Calculated properties

* Cd2PbSb2 (space group P-3m1, No. 164): r2SCAN+rVV10 conventional cell volume (Z = 1) 145.7 Å³, volume per atom 29.13 Å³
* MoNb4Re (space group P2/m, No. 10): DFT (PBEsol) unit cell volume 99.03 Å³, number of atoms in the cell 6
* bismuth monotelluride (BiTe) (space group Fm-3m, No. 225): N12-SX cell volume (8 atoms) 264.5 Å³
* BaZn2In9 (space group P6/mmm): r2SCAN meta-GGA unit cell volume 322.2 Å³, number of atoms in the cell 12, volume per atom 26.85 Å³